DFT results

RhPt2Ge3 in R-3c was studied in r²SCAN, where its absorptive part of the interband relative permittivity at 3 eV equals 9.9 and its absorptive part of the interband relative permittivity at 5 eV equals 10. Within PBEsol+DMFT, a tungsten substitutional on titanium in Hf₂Nb₂TiC₅ in R3m (1-in-4 replacement) is found to have a maximum long-time d-shell magnetic moment in the paramagnetic phase of 0.073 Bohr magnetons and a maximum short-time (τ = 0) d-shell moment of 1.650 Bohr magnetons.